First-principles data

[HISS] tetragonal MgIn3 (space group I4/mmm): unit cell volume (Z = 2) = 195.2 Å³
[r²SCAN+rVV10] tetragonal SbXe8I7F56 (space group I4): conventional cell volume = 2392 Å³, number of formula units Z = 2
[r2SCAN meta-GGA] monoclinic Rb2TaSbO6 (space group C2/m): conventional cell volume (Z = 4) = 665.6 Å³, volume per atom = 16.64 Å³
[r²SCAN+rVV10] TiTaS4 (space group Cm): cell volume V (12 atoms) = 235.4 Å³
[r2SCAN meta-GGA] tetragonal Ag2IBr (space group P4/mmm): unit-cell volume = 106.7 Å³, number of formula units Z = 1
[PET-OMAD-S (machine-learned potential)] cubic Ba2TiPtO6 (space group Fm-3m): unit cell volume (Z = 4) = 507.1 Å³
[HSE06 hybrid DFT] tetragonal NiSn4 (space group I4/mmm): unit cell volume = 235.5 Å³, number of atoms in the cell = 10
[r2SCAN meta-GGA] rhombohedral Be3B2O3N2 (space group R3m): volume of the unit cell (hexagonal axes) = 192.6 Å³, number of atoms in the cell = 30
[r²SCAN+rVV10] monoclinic TlLaTiS4 (space group P2_1/m): unit cell volume = 372.1 Å³, number of formula units Z = 2
[HSE06 hybrid DFT] trigonal Ac2SeSTe (space group P3m1): unit cell volume (Z = 1) = 172.7 Å³
[DFT (PBEsol)] monoclinic Rb4HFBr2 (space group P2/m): conventional cell volume = 250.5 Å³, number of atoms in the cell = 8
[MS-PBEl] tetragonal Ni2GaAl (space group P4/mmm): cell volume = 47.51 Å³, number of formula units Z = 1, volume per atom = 11.88 Å³